CuNiMn₄Se₈ (space group F4̄3m, No. 216) was studied in HSE06, where its calculated Eg (one spin channel) equals 1.57 eV.
Rb3Be2F8 (space group R-3m) was studied in HSE06, where its calculated Eg (one spin channel) equals 9.92 eV.
Li₂CaLuF₈ (space group I4̄, No. 82) was studied in HSE06, where its calculated Eg (one spin channel) equals 10.61 eV.
Within HSE06, AgV₄Te₈ (space group F4̄3m, No. 216) is found to have a calculated Eg (one spin channel) of 0.81 eV.
Cu₆FeGeSe₈ (space group F4̄3m, No. 216) was studied in HSE06, where its calculated Eg (one spin channel) equals 1.01 eV.
Within HSE06, UHSe (space group P6̄m2, No. 187) is found to have a calculated Eg (one spin channel) of 3.00 eV.
Cs₂Np₂PuTe₆ (space group C2/m, No. 12) was studied in HSE06, where its calculated Eg (one spin channel) equals 2.64 eV.
Ca3Y2Sb3O14 (space group C2/m) was studied in HSE06, where its calculated Eg (one spin channel) equals 4.63 eV.